Crystal & Space group & Method & Distance to the next valence band [eV] \\
\hline
Li$_{3}$CaP$_{2}$ & No. 71 & r2SCAN & 0.13 \\
ZnSn(SO4)3 & R3c & r2SCAN & 0.00 \\